DFT results

Na2MgF4 (I4/mmm); r2SCAN0; conventional cell volume: 170.0 Å³; number of formula units Z: 2; volume per atom: 12.14 Å³
defect chalcopyrite cadmium thioaluminate (I-4); r2SCANh; cell volume: 319.5 Å³; number of formula units Z: 2
Ti3Nb2Sn (Cmmm); r²SCAN; unit cell volume (12 atoms): 213.7 Å³
Ti5Co11 (P4mm); EAM (force field); cell volume: 208.3 Å³; number of formula units Z: 1; volume per atom: 13.02 Å³
Zr2V3Zn (R-3m); PET-OMat-S (machine-learned potential); unit cell volume (hexagonal axes): 299.8 Å³; number of formula units Z: 3
monoclinic samarium oxide; vdW-DF2; volume of the unit cell (Z = 6): 483.0 Å³
Ni8GaP2 (P-1); r²SCAN; conventional cell volume (11 atoms): 120.3 Å³
ScNiC2 (Amm2); vdW-DF-C09; volume of the conventional unit cell (Z = 2): 82.99 Å³
In4Sn4BiSb3 (Pm); r²SCAN; unit cell volume (Z = 1): 357.4 Å³
fcc silver; revPBE+D3; unit cell volume: 66.12 Å³; number of atoms in the cell: 4
Mn2C (Pnnm); r2SCAN+rVV10; unit cell volume (Z = 2): 62.58 Å³; volume per atom: 10.43 Å³
Pd4Ag5 (Immm); r²SCAN; unit cell volume: 290.1 Å³; number of formula units Z: 2; volume per atom: 16.12 Å³